DFT results

Calculations on hcp cadmium with PBEsol+D3(BJ) yield a unit-cell volume (2 atoms) of 39.41 Å³ and a volume per atom of 19.70 Å³.